Calculated properties

* CsKAgNbS4 (Fdd2): r2SCAN+rVV10 unit cell volume 1896 Å³, number of formula units Z 8
* tetragonal lead(II) titanate: DFT-PBEsol unit cell volume 62.95 Å³, number of atoms in the cell 5
* HfP<sub>4</sub>Pd<sub>4</sub>TiZr (#6): DFT-r2SCAN volume of the unit cell (11 atoms) 178.2 Å³
* BeO<sub>3</sub>Si (#40): DFT-r2SCAN volume of the unit cell 243.0 Å³, number of atoms in the cell 20, volume per atom 12.15 Å³
* NaCl-type caesium fluoride: DFT (LDA) unit cell volume 197.8 Å³, number of formula units Z 4, volume per atom 24.72 Å³
* BInPSb (#25): HSE12s unit cell volume (Z = 2) 169.9 Å³
* RhPdNi2Si2 (P4mm): DFT-r2SCAN cell volume (Z = 1) 73.71 Å³, volume per atom 12.28 Å³
* CsNa<sub>2</sub>RbSe<sub>2</sub> (#99): DFT-r2SCAN unit-cell volume (6 atoms) 194.5 Å³
* Ti3TaIn2 (P-3m1): PET-MAD-S 1.6 (machine-learned potential) volume of the conventional unit cell 109.5 Å³, number of atoms in the cell 6
* Sc2Ge5 (C2/m): DFT-r2SCAN cell volume V (Z = 8) 1155 Å³
* CoIrLaO<sub>6</sub> (#149): MACE-MPA-0 (machine-learned potential) conventional cell volume (Z = 1) 118.1 Å³
* BGSe (#7): revPBE+D3 unit-cell volume (Z = 2) 616.6 Å³
* LiNaS (#194): r2SCAN+rVV10 conventional cell volume 104.0 Å³, number of atoms in the cell 6
* AuRuSi<sub>2</sub>Sr<sub>2</sub> (#115): PET-MAD-S 1.6 (machine-learned potential) (remark: doubtful: it relaxed to a cell whose proportions differ from the given one's by over 8%) unit cell volume 138.8 Å³, number of atoms in the cell 6
* spinel Al<sub>2</sub>MgSe<sub>4</sub>: DFT-PBEsol unit cell volume (56 atoms) 1235 Å³, volume per atom 22.05 Å³
* Sr3HfSn2O9 (P4/mmm): CHGNet 0.3.0 (machine-learned potential) unit cell volume (Z = 1) 210.6 Å³, volume per atom 14.04 Å³